Computed values

Formula & Symmetry & Method & Calculated onset above band gap [eV] & Onset of direct absorption at 10 per μm [eV] & Direct absorption at 589 nm [per μm] & Efficiency of an ideal solar cell 0.5 μm thick by direct absorption [%] \\
\hline
V$_5$Ti$_3$MgO$_{16}$ & P1 & r2SCAN+U shifted to the HSE06 gap & 0.07 & 1.76 & 9.8 & 29.9 \\
MoV$_2$O$_8$ & C2/m & r2SCAN shifted to the HSE06 gap & 1.04 & 2.66 & 4.7 & 8.5 \\
UCa$_2$Na$_3$Se$_6$ & C2/m & r2SCAN+rVV10 shifted to the HSE06 gap & 0.36 & 2.89 & 0.00 & 8.0 \\
RbSeBr$_3$ & P1 & r2SCAN+rVV10 shifted to the HSE06 gap & 0.15 & 2.95 & 0.00 & 6.7 \\
arsenopyrite iron sulfarsenide & - & r2SCAN shifted to the HSE06 gap & 0.37 & 1.75 & 16 & 21.6 \\
ordered InAs$_{0.5}$P$_{0.5}$ & I-42d & r2SCAN+rVV10 shifted to the HSE06 gap & 0.06 & 2.35 & 7.4 & 27.7 \\
PbKRbBr$_4$ & I4mm & r2SCAN shifted to the HSE06 gap with spin–orbit coupling & 0.00 & 3.18 & 5.4 & 25.2 \\
TlFe2PdBr8 & Cm & r2SCAN+U+rVV10 shifted to the HSE06 gap & 0.13 & 2.10 & 10 & 27.0 \\
SrAg2SnS4 & I222 & r2SCAN shifted to the HSE06 gap & 1.41 & 2.98 & 0.17 & 5.8 \\
Ti$_6$CBr$_{12}$ & P-1 & r2SCAN+U+rVV10 shifted to the HSE06 gap & 0.01 & 1.80 & 0.77 & 24.9 \\
ordered W$_{0.25}$Mo$_{0.75}$Se$_{0.5}$S$_{1.5}$ & P-6m2 & r2SCAN+rVV10 shifted to the HSE06 gap & 0.84 & 2.02 & 11 & 12.6 \\
Sr8P5H & I-4 & r2SCAN+rVV10 shifted to the HSE06 gap & 0.21 & 2.60 & 0.00 & 13.0 \\
Bi4(P2S6)3 & P21/c & r2SCAN shifted to the HSE06 gap with spin–orbit coupling & 0.14 & 2.55 & 0.40 & 18.2 \\
Na3Sc3PaSe8 & R-3m & r2SCAN+rVV10 shifted to the HSE06 gap & 0.03 & 3.90 & 3.7 & 25.1 \\
AlK$_3$Sb$_2$ & Ibam & r2SCAN+rVV10 shifted to the HSE06 gap & 0.28 & 2.05 & 10 & 21.8 \\
ScPdCuO$_4$ & Imma & r2SCAN shifted to the HSE06 gap & 0.21 & 1.38 & 66 & 23.8 \\
C$_{28}$H$_{24}$N$_2$S$_2$ & P-1 & r2SCAN+rVV10 shifted to the HSE06 gap & 0.19 & 2.93 & 0.00 & 5.0 \\
Fe$_4$O$_5$ & Cmcm & r2SCAN+U shifted to the HSE06 gap & 0.00 & 1.73 & 8.4 & 32.3 \\
SnAg$_2$SrSeS$_3$ & P1 & r2SCAN+rVV10 shifted to the HSE06 gap & 1.30 & 2.83 & 0.54 & 7.2 \\
K3NpO4(O2)2 & P21/c & r2SCAN shifted to the HSE06 gap & 0.04 & 2.76 & 0.00 & 10.2 \\
TiFeLu$_2$O$_6$ & P-1 & r2SCAN+U shifted to the HSE06 gap & 0.07 & 3.94 & 0.00 & 7.8 \\
PtLaO$_3$ & C2/m & r2SCAN shifted to the HSE06 gap & 0.70 & 3.74 & 0.00 & 2.8 \\
VNaCl$_4$ & C2/c & r2SCAN+U+rVV10 shifted to the HSE06 gap & 0.27 & 4.07 & 0.00 & 4.5 \\
BiAs$_2$S$_4$ & P1 & r2SCAN+rVV10 shifted to the HSE06 gap & 0.14 & 2.30 & 3.9 & 21.1 \\